Calculated properties

rutile GeO2, Si–vacancy pair moving on the Ge sublattice, 4- charge state / r2SCAN / migration barrier along [0 0 1] 2.72 eV / highest transition state energy for dopant hopping 1.82 eV / upper limit of the migration energy for three-dimensional diffusion 2.84 eV
zinc-blende InP, interstitial Ru (Ru_i) diffusion, neutral charge state, unpaired electrons: 2 / RPA+ on r²SCAN's orbitals / migration energy E_m for 3D transport 0.51 eV
Si, Zn migration by the interstitial mechanism, diamond-cubic, charge 0 / RPA+ on HSE06's orbitals (remark: HSE06's gap at that k-point is only 0.18 eV in one structure, and the RPA is unsure at small gaps; The program warned of excitonic_instability and gap_may_close) / migration energy E_m for 3D transport 0.95 eV
wurtzite AlN, interstitial Mo (Mo_i) diffusion, 2+ charge state, unpaired electrons: 2 / RPA+ on r²SCAN's orbitals (remark: this method missed its lab check) / (0 0 1) in-plane migration barrier 2.36 eV